Calculated properties

Within a fit to the RPA's screening (on r2SCAN's bands), AcP (Fm-3m) is found to have a range-separation parameter of 1.25 Å⁻¹.
AlVO4 (P2/c) was studied in a fit to the RPA's screening (on r2SCAN's bands), where its range-separation parameter equals 1.46 Å⁻¹.
CsBe2I5 (P31m) was studied in a fit to the RPA's screening (on r2SCAN's bands), where its range-separation parameter equals 1.15 Å⁻¹.
ScSbTe3 (P21/m) was studied in a fit to the RPA's screening (on r2SCAN's bands), where its range-separation parameter equals 1.18 Å⁻¹.
Within a fit to the RPA's screening (on r2SCAN's bands), half-Heusler TiIrSb is found to have a range-separation parameter of 1.41 Å⁻¹.